Simulation summary

Within r2SCAN, Sr2Cu2CdO2S2 (I4/mmm) is found to have a unit cell volume (Z = 2) of 307.2 Å³. Within LDA, Mg2SiGeSe6 (R3) is found to have a unit cell volume (hexagonal axes) of 640.5 Å³ and a number of formula units Z of 3. KCuAsO4 (I-4) was studied in r2SCAN, where its unit-cell volume (14 atoms) equals 222.6 Å³ and its volume per atom equals 15.90 Å³. Within PET-MAD-S 1.6 (machine-learned potential), HfZrW2O8 (C222) is found to have a unit cell volume (24 atoms) of 307.5 Å³. trigonal Ge3I4Br2 (P-3m1, trigonal) was studied in r2SCAN+rVV10, where its cell volume V equals 301.7 Å³ and its number of atoms in the cell equals 9. Within r2SCAN, monoclinic Sr3Cu4Ga2 (C2/m, monoclinic) is found to have a unit-cell volume (Z = 2) of 398.7 Å³. tetragonal HfNb2N3 (P4/mmm, tetragonal) was studied in AM05, where its unit cell volume equals 130.1 Å³ and its number of atoms in the cell equals 12. Within PBE+U, orthorhombic Rb2VW5O18 (Cmmm, orthorhombic) is found to have a unit cell volume (52 atoms) of 750.4 Å³. Within PBEsol, α-zinc phosphide (P42/nmc, tetragonal) is found to have a cell volume V (Z = 8) of 713.3 Å³. monoclinic Ba2SrMg2P4 (C2/m, monoclinic) was studied in GAM, where its unit-cell volume (18 atoms) equals 481.1 Å³. tetragonal VRu2Rh (P4/mmm, tetragonal) was studied in r2SCAN, where its unit cell volume (Z = 1) equals 53.72 Å³. LiSmS2 (R-3m) was studied in PBEsol, where its volume of the conventional unit cell (hexagonal axes) equals 244.3 Å³ and its number of atoms in the cell equals 12.